tetragonal Tl₄SbPBi₂ (I4̄)
functional: MACE-MPA-0 (machine-learned potential)
conventional cell volume (16 atoms): 591.4 Å³

orthorhombic Cd₂HgTe₃ (F222)
functional: Stillinger-Weber (force field)
conventional cell volume (24 atoms): 813.3 Å³
volume per atom: 33.89 Å³

tetragonal Li₄CuAgSb₂ (I4̄2d)
functional: r2SCAN+rVV10
conventional cell volume: 531.2 Å³
number of formula units Z: 4

trigonal PrRhBr (P3̄m1)
functional: r2SCAN+rVV10
conventional cell volume (6 atoms): 167.3 Å³

GaAlSb2 (Cm)
functional: PBE
conventional cell volume: 191.3 Å³
number of formula units Z: 2

hexagonal Co₇Pt (P6̄m2)
functional: PBEsol
conventional cell volume (Z = 1): 88.24 Å³
volume per atom: 11.03 Å³

cubic K₂PdH₆ (Fm3̄m)
functional: r2SCAN
conventional cell volume (36 atoms): 538.1 Å³

monoclinic TiCoZnSb₂ (Pm)
functional: r2SCAN+rVV10
conventional cell volume: 1604 Å³
number of atoms in the cell: 80

NaCl-type BaS
functional: PET-OMat-S (machine-learned potential)
conventional cell volume (8 atoms): 269.3 Å³
volume per atom: 33.66 Å³

cubic TiV₂Al (F4̄3m)
functional: r2SCAN
conventional cell volume: 242.9 Å³
number of formula units Z: 4

cubic MgSiF₆ (Fm3̄m)
functional: PBEsol
conventional cell volume: 397.0 Å³
number of formula units Z: 4

NaCl-type ScAs
functional: PBE
conventional cell volume: 165.3 Å³
number of atoms in the cell: 8
volume per atom: 20.66 Å³